Computed values

| Crystal | Symmetry | Method | Result |
|---|---|---|---|
| Sr4Mg4HgCo3(PO4)8 | P1 | r2SCANh | unit cell volume (Z = 1) 620.4 Å³; volume per atom 11.93 Å³ |
| RbCuC2 | P4_2/mmc | SevenNet-0 (machine-learned potential) | unit-cell volume 205.9 Å³; number of atoms in the cell 8 |
| LiBaBr3 | Ama2 | r2SCAN+rVV10 | volume of the unit cell 575.2 Å³; number of formula units Z 4; volume per atom 28.76 Å³ |
| VGe | P2_13 | BEEF-vdW | cell volume (8 atoms) 116.0 Å³; volume per atom 14.50 Å³ |
| BeZn3Se2Te2 | Pmm2 | hybrid DFT (HSE06) | unit cell volume 194.6 Å³; number of atoms in the cell 8; volume per atom 24.33 Å³ |
| strontium germanate | Pm-3m | r2SCANh | unit cell volume 54.45 Å³; number of formula units Z 1 |
| TiV2Mo | Fm-3m | DFT (LDA) | unit cell volume (Z = 4) 221.1 Å³; volume per atom 13.82 Å³ |
| AgIn2O4 | Fd-3m | DFT (r2SCAN) | conventional cell volume (56 atoms) 782.9 Å³ |